DFT results

| Crystal | Space group | Theory | Magnetic ordering (Curie) temperature [K] | Mean-field transition temperature T$_{MF}$ [K] | Curie-Weiss temperature θ$_{CW}$ [K] | Spin-wave bandwidth [meV] |
|---|---|---|---|---|---|---|
| Ca$_{2}$Pt$_{2}$O$_{7}$ | Fd$\bar{3}$m | r²SCAN | 117 | 200 | 200 | 176 |